With r2SCAN, we obtain for AlCNSi (P3m1) (+1.5% biaxial strain in the (11-20) plane) a strain perpendicular to the (11-20) plane of -0.571 %.